Computed values

Within r2SCAN, SrScIrO6 (strontium scandium iridium oxide) (space group P312, trigonal) (at a temperature of 300 K) (remark: metallic, and in good metals electrons carry most of the heat; the lattice part leaves out scattering by electrons, so may be too high) is found to have a lattice thermal conductivity along the a axis of 3.5 W/m·K, a lattice thermal conductivity along the b axis of 3.5 W/m·K and a κ_lat (c axis) of 2.3 W/m·K.
Ba2MgAsP (space group Cmc21) was studied in r2SCAN+rVV10, where its ΔEf equals -1.24 eV per atom.
CsH5P2O6 (space group C2/c, monoclinic) was studied in GW (G₀W₀@r2SCAN), where its calculated Eg^dir equals 10.12 eV, its quasi-particle pole strength at the valence band top equals 0.81, its renormalisation factor Z at the conduction-band minimum equals 0.88, its calculated band gap with SOC equals 10.10 eV and its calculated SOC-corrected minimum direct gap equals 10.12 eV.
ZnInCrSe4 (zinc indium chromium selenide) (space group Imma, orthorhombic) was studied in r2SCAN, where its elastic modulus c11 equals 119 GPa, its elastic modulus c12 equals 33.9 GPa, its elastic modulus c13 equals 53.7 GPa, its elastic modulus c22 equals 116 GPa, its elastic modulus c23 equals 56.4 GPa and its elastic modulus c33 equals 103 GPa.
Fe_Hf in non-crystalline O-Hf (33.3 at.% Hf, balance O) was studied in HSE06 (remark: this method missed its lab check; a learned potential made the glass), where its std. dev. over sites, vertical level vs. VBM, 0 → -1 equals 0.34 eV, its std. dev. over sites, vertical level vs. VBM, -1 → 0 equals 0.20 eV, its std. dev. over sites, vertical level vs. VBM, -1 → -2 equals 0.22 eV, its std. dev. over sites, vertical level vs. VBM, -2 → -1 equals 0.30 eV and its std. dev. over sites, vertical level vs. VBM, -3 → -2 equals 0.32 eV.
Within r2SCAN, Ba2TiOF6 (space group Cc, monoclinic) is found to have an O NQCC (absolute value) of 0.780 MHz and a position of the highest-frequency peak in the oxygen NQR spectrum of 0.233 MHz.
the Au-Ag-Sn compound AuAg4Sn (space group C2/m, monoclinic) was studied in r2SCAN, where its lattice constant a equals 9.355 angstrom, its b equals 4.316 angstrom, its unit-cell edge length c equals 5.858 angstrom, its D_calc equals 11.29 g/cm³, its mean nearest-neighbor separation equals 2.886 angstrom and its interaxial angle β in the conventional cell equals 111.6 deg.
Within r2SCAN+rVV10 shifted to the HSE06 gap, KZrPS5 (space group C2/m, monoclinic) is found to have a principal refractive index at 589 nm (axis inclined 13° to c) of 2.28, a principal refractive index at 589 nm (21° from a) of 2.39 and a b-axis refractive index at 589 nm of 2.50.
amorphous Ge29Se38Te33 was studied in r2SCAN+rVV10 (remark: a learned potential made the glass), where its material density equals 4.821 g/cm³, its E-modulus equals 17.327 GPa, its mean number of nearest neighbours equals 2.603, its average bond distance equals 2.509 angstrom and its formation energy relative to the pure elements equals -0.080 eV per atom.
YTaCo2Sb2 (yttrium tantalum cobalt antimonide) (space group Pmn2_1, orthorhombic) was studied in r2SCAN, where its principal EFG component Vzz at the Y site equals -2.52 ×10²¹ V/m², its asymmetry parameter of the electric field gradient at Y equals 0.07, its principal EFG component Vzz at the Ta site equals 3.80 ×10²¹ V/m², its asymmetry parameter of the electric field gradient at Ta equals 0.37, its Ta NQCC (absolute value) equals 292 MHz and its position of the highest-frequency peak in the tantalum NQR spectrum equals 61.6 MHz.
Within r2SCAN, Ca3GaN3 (space group R3m) is found to have an atomic volume of 16.8 Å^3/atom.
Within r2SCAN, Mn13Fe3 (space group Amm2) is found to have an elastic shear modulus of 58.8 GPa, an E-modulus of 144 GPa, a Poisson ratio of 0.23, a D_calc of 6.64 g/cm³, a modulus of hydrostatic compression of 88.3 GPa and a universal anisotropic index of 1.8.